First-principles data

* CuGeVO4 (Cmcm, no. 63): DFT (r2SCAN) net magnetic moment 0.00 μB/formula unit
* Y2Au2In (P4/mbm): DFT (r2SCAN) net magnetic moment 0.00 μB/formula unit